DFT results

- Ba(ClO<sub>4</sub>)<sub>2</sub>·3H<sub>2</sub>O (space group P6<sub>3</sub>/m, #176), electrons: r2SCAN+SOC thermopower at 900 K for a doping level of 1e+18 cm⁻³ -560 μV/K, thermopower at 900 K for a doping level of 1e+19 cm⁻³ -364 μV/K, thermopower at 900 K for a doping level of 1e+20 cm⁻³ -179 μV/K
- BaCsSb (space group P4/nmm, #129): DFT-PBEsol electron effective mass m* 0.26 m_0
- Ba<sub>3</sub>NiO<sub>5</sub>Sr (space group P4/nmm, #129): derived from displacements and Berry phases for the dielectric response (r2SCAN+U) lowest IR-active phonon frequency 34 cm-1
- 9R-BaO<sub>3</sub>Si, Na in an interstitial position: r2SCAN, against HSE06's band edges donor level below the CBM 1.58 eV, acceptor energy level E<sub>A</sub> measured from the top of the valence band 3.74 eV, energy separation between the deepest defect level and the nearest band edge 1.58 eV
- C12H24CaCl2N6O7 (space group C2): DFT-r2SCAN (remark: signs depend on the cell's orientation) second harmonic generation (SHG) coefficient d<sub>22</sub> 0.59 pm/V, second harmonic generation (SHG) coefficient d<sub>16</sub> -0.44 pm/V, second harmonic generation (SHG) coefficient d<sub>14</sub> 0.06 pm/V, second harmonic generation (SHG) coefficient d<sub>23</sub> 0.00 pm/V
- Sb<sub>2</sub>Se<sub>6</sub>TiTl<sub>2</sub> (space group C2/m, #12): r2SCAN+rVV10 V<sub>zz</sub>(Tl) -7.95 ×10²¹ V/m², asymmetry parameter of the electric field gradient at Tl 0.19, V<sub>zz</sub>(Ti) 0.57 ×10²¹ V/m², asymmetry parameter of the electric field gradient at Ti 0.97, Ti quadrupolar coupling magnitude 3.41 MHz, highest-frequency Ti NQR line 0.657 MHz
- Fe<sub>2</sub>H<sub>2</sub>OS<sub>2</sub>Sr<sub>2</sub> (space group I4/mmm, #139), keeping the Sr<sub>2</sub>Fe<sub>2</sub>OS<sub>2</sub>F<sub>2</sub> lattice: DFT-PBEsol DOS near E<sub>F</sub> (about ±0.2 eV) 0.534 states/eV per atom, spin polarization near the Fermi level -28.59 %, largest local magnetic moment (spin contribution) 2.912 Bohr magnetons
- Gd2O3 (space group Ia-3): DFT-r2SCAN bulk modulus B<sub>0</sub> 142 GPa [experimental value: bulk modulus = 188 GPa (C-type cubic, B0' fixed at 4)]
- β-Ba<sub>2</sub>O<sub>4</sub>Ti, temp. 300 K: DFT-r2SCAN frequency below which phonons contribute 50% of κ<sub>L</sub> 40 cm-1, frequency below which phonons contribute 90% of κ<sub>L</sub> 289 cm-1
- trigonal B<sub>7</sub>FMn<sub>3</sub>O<sub>13</sub> boracite, temp. 300 K: r2SCAN+U third-order force as a percentage of the second-order force for classical thermal displacements 10, percentage share of four-phonon interactions in the scattering of heat-conducting phonons 4, coherences' conductivity κ<sub>C</sub> as a percentage of total lattice thermal conductivity 6
- STlZr<sub>3</sub> (space group Cmcm, #63): DFT-r2SCAN electronic density of states N(E<sub>F</sub>) with SO coupling 0.67 per eV per atom
- O<sub>4</sub>SnZr (space group C2/c, #15): DFT-r2SCAN electron Fröhlich coupling constant 1.88, electron polaron binding energy 136 meV, electron-polaron mass m<sub>pol</sub> 0.88 m_0, dimensionless Fröhlich hole–phonon coupling constant 4.07, E<sub>bind</sub> of the hole polaron 303 meV, h⁺ polaron eff. mass 8.3 m_0
- amorphous Si1O0.8N0.8 on 4H-SiC: dielectric-dependent PBE0 (remark: a learned potential made the glass) computed E<sub>g</sub>,ins 6.43 eV
- Nb<sub>2</sub>PtS<sub>8</sub>Ti (space group P3m1, #156), ε<sub>biax</sub> = +2.4% in the (0001) plane, all other strains zero: rVV10 minimum optical phonon frequency ω<sub>min</sub> at the Γ point (imaginary modes negative) 19.07 cm-1
- MnCrTeO6 (space group C2/c): r2SCAN+U E<sub>VBM</sub> − E<sub>VBM</sub>(opposite spin) 0.97 eV, opposite-spin CBM relative to the overall CBM 2.09 eV
- NaNbO3 (space group R3c): DFT-r2SCAN E<sub>form</sub> -2.74 eV atom⁻¹ [experimental value: NaNbO3 (Pbcm): formation enthalpy = -1315.9 kJ/mol (298 K)]
- Al<sub>2</sub>Cu<sub>4</sub>Ti<sub>3</sub> (space group I4/mmm, #139): DFT-r2SCAN atomic volume 14.0 Å3/atom
- As<sub>2</sub>Ca<sub>5</sub>Si<sub>2</sub> (space group Cmce, #64): r2SCAN+rVV10 shortest Si–Si distance 2.30 Å, minimum calcium–arsenic bond distance d<sub>min</sub> 2.95 Å
- P<sub>4</sub>Sr<sub>3</sub>Ta (space group Pnma, #62): r2SCAN+rVV10 minimum tantalum–phosphorus bond distance d<sub>min</sub> 2.32 Å, minimum strontium–phosphorus bond distance d<sub>min</sub> 3.00 Å
- ilmenite-type NiO<sub>3</sub>Ti: DFT-r2SCAN lattice parameter a 5.022 Å, lattice constant c 13.740 Å [experimental value: a = 5.039, c = 13.811 Å (ilmenite type)]
- Te-Se-Ge glass (40 at.% Se and 15 at.% Ge, balance Te): r2SCAN+rVV10 (remark: a learned potential made the glass) density ρ 4.97 g/cm^3
- As<sub>2</sub>GeTe<sub>4</sub> (space group Pnma, #62): r2SCAN+rVV10 shifted to the HSE06 gap refractive index along the a axis at 589 nm 5.40, index of refraction along b at a wavelength of 589 nm 4.48, real part of the refractive index for E ∥ c at 589 nm 5.48
- F<sub>3</sub>Ir (space group R-3c, #167), Li in an interstitial position: DFT-HSE06 (remark: further charges may be stable) E(+1/0) - E<sub>VBM</sub> 2.29 eV, donor ionization energy (+1/0) 0.94 eV
- α-quartz SiO2 (space group P3221), As on Si's site next to a vacancy of O: DFT-r2SCAN acceptor ionization energy (0/-1) 4.57 eV
- CdF<sub>6</sub>Pd (space group R-3, #148), H in an interstitial position, at the chemical potential limit most favorable to the defect: r2SCAN with HSE06 band edges defect formation energy at mid-gap 0.50 eV
- AuScSrTe<sub>3</sub> (space group P2<sub>1</sub>/m, #11), electrons: HSE06+SOC thermopower at room temperature for a doping level of 1e+18 cm⁻³ -406 μV/K, thermopower at room temperature for a doping level of 1e+19 cm⁻³ -215 μV/K, thermopower at room temperature for a doping level of 1e+20 cm⁻³ -71 μV/K
- GeNaO<sub>5</sub>Ta (space group C2/c, #15), temp. 300 K: DFT-r2SCAN κ<sub>L</sub> along a 2.2 W/m·K, lattice thermal conductivity along [010] 1.9 W/m·K, κ<sub>ph</sub> ∥ c 3.3 W/m·K
- Ge<sub>5</sub>N<sub>2</sub>Sr<sub>6</sub> (space group Pmmn, #59), (010)-oriented surface: r2SCAN+rVV10 workfunction 3.18 eV
- BaO<sub>24</sub>P<sub>6</sub>Ti<sub>4</sub> (space group R-3, #148), holes: r2SCAN+SOC (remark: The holes are so heavy that they may hop rather than move in bands, which the calculation assumes) maximum power factor divided by relaxation time at room temperature 4.4 ×10¹⁰ W/(m K² s), maximum power factor divided by relaxation time at 600 K 4.8 ×10¹⁰ W/(m K² s), maximum power factor divided by relaxation time at 900 K 5.1 ×10¹⁰ W/(m K² s)
- LiS<sub>2</sub>Sb (space group Pnma, #62): GW (G₀W₀@PBE) computed smallest valence-to-conduction band gap at the same k-point 2.512 eV, 50th-percentile optical transition energy 5.199 eV
- Sc2(SO4)3 (space group R-3c), (01-12) surface, ending in O over SO2, from the bulk band edges: DFT-r2SCAN surface IP 8.69 eV
- Al<sub>3</sub>AsB<sub>4</sub>N<sub>6</sub> (space group R3m, #160), (0001) plane strained biaxially by +1.6%: MS-PBEl atomic volume 9.3 Å3/atom